Computed values

ScAu2Zn2 (space group No. 11) by r2SCAN meta-GGA (remark: elastically unstable) -> elastic tensor component C46 -12.3 GPa
ZrP2O7 (space group Pnnm), N on O's site, site 2c at 0 0.5 0 by r²SCAN with HSE06 band edges (remark: The perfect crystal gains by a distortion that a defect or a carrier set off in another calculation, so it is probably unstable at 0 K, and these numbers are for the undistorted form) -> number of unpaired electrons in the +1 charge state 2, number of unpaired electrons in the 0 charge state 1, number of unpaired electrons in the -1 charge state 0.00